At the DFT (LDA) level, HfPtSe4 [P1] (remark: doubtful: it includes the strain energy of another functional's geometry) shows a ΔE relative to the C2/m configuration of 31.16 meV per atom.